When Mn5Fe (Cmmm) is calculated with MEAM (force field), the unit cell volume (Z = 2) is 148.4 Å³ and the volume per atom is 12.37 Å³.

When Ni2Co3Pd (P-6m2) is calculated with DFT (PBEsol), the volume of the conventional unit cell is 67.57 Å³, the number of atoms in the cell is 6 and the volume per atom is 11.26 Å³.

We ran r2SCAN+SOC on the Sr-Pt compound Sr₄Pt (P2/m) and found that its unit cell volume is 231.5 Å³ and its number of atoms in the cell is 5.

When K₂CoPt₂O₆ (potassium cobalt platinum oxide) (C2/m) is calculated with r2SCAN+U, the cell volume V (Z = 2) is 304.7 Å³.

We ran AM05 on K2LiOs2O6 (R-3) and found that its cell volume (hexagonal axes, Z = 3) is 456.8 Å³ and its volume per atom is 13.84 Å³.

We ran r2SCAN meta-GGA on Sc₄BiSb₃Te₄ (I4mm) and found that its cell volume V (Z = 2) is 670.5 Å³ and its volume per atom is 27.94 Å³.

When the Tm-Mg-Au compound TmMg₃Au₂ (P6̄2m) is calculated with r2SCAN meta-GGA, the volume of the unit cell (Z = 3) is 371.3 Å³.

We ran r2SCAN meta-GGA on ScFeIn (I4mm) (remark: doubtful) and found that its unit cell volume (6 atoms) is 110.9 Å³ and its volume per atom is 18.48 Å³.

When ilmenite-type TlSbO3 (R-3) is calculated with r2SCAN+rVV10, the unit cell volume (hexagonal axes, 30 atoms) is 516.9 Å³.

When the Co-Au-Sn compound Co₃Au₃Sn₂ (P4̄m2) is calculated with r2SCAN meta-GGA (remark: doubtful), the volume of the conventional unit cell (8 atoms) is 132.1 Å³ and the volume per atom is 16.51 Å³.

We ran r2SCAN meta-GGA on Ba₂BiScO₆ (barium bismuth scandium oxide) (Fm3̄m) and found that its cell volume is 589.6 Å³ and its number of atoms in the cell is 40.

When ordered InP₀.₇₅As₀.₂₅ (P4̄m2) is calculated with GFN1-xTB (tight binding), the unit cell volume is 215.5 Å³ and the number of atoms in the cell is 8.

We ran r2SCAN+rVV10 on cubic CsSnCl₃ (Pm3̄m) and found that its volume of the conventional unit cell is 168.2 Å³ and its number of atoms in the cell is 5.

We ran r2SCAN meta-GGA on CrTe (chromium telluride) (R3̄m) and found that its unit-cell volume (hexagonal axes) is 427.1 Å³ and its number of atoms in the cell is 18.

We ran DFT (PBE) on ZnCdHfGeO₆ (R3) and found that its volume of the unit cell (hexagonal axes) is 341.5 Å³ and its number of atoms in the cell is 30.

We ran SevenNet-l3i5 (machine-learned potential) on CaRuO₄F (C2/m) and found that its unit-cell volume is 522.5 Å³ and its number of formula units Z is 4.

When NiCo₂B (nickel cobalt boride) (Pnma) is calculated with PET-OMat-S (machine-learned potential), the volume of the unit cell (16 atoms) is 149.7 Å³.

We ran r2SCAN meta-GGA on SrMg2Ni9 (P4/mbm) and found that its unit cell volume is 323.5 Å³ and its number of atoms in the cell is 24.

We ran r2SCAN+D3(BJ) on ordered In₀.₅Ga₀.₅Se (P6̄m2) and found that its unit-cell volume is 216.4 Å³ and its number of atoms in the cell is 8.

When Ca₂Si₃O₈ (C2/m) is calculated with DFT (PBEsol), the cell volume (Z = 2) is 269.8 Å³.

When In₂Sb₂TeSe₅ (Pm) is calculated with rVV10, the cell volume V is 284.8 Å³ and the number of atoms in the cell is 10.

We ran DFT (PBE) on Zr₂TiC₃ (zirconium titanium carbide) (P3̄m1) and found that its cell volume V is 72.43 Å³ and its number of formula units Z is 1.

When In3ScN4 (R3m) is calculated with CHGNet 0.3.0 (machine-learned potential), the conventional cell volume (hexagonal axes) is 378.6 Å³ and the number of formula units Z is 3.

When Li2SrNb2O7 (I4/mmm) is calculated with DFT (PBEsol), the conventional cell volume (24 atoms) is 280.3 Å³.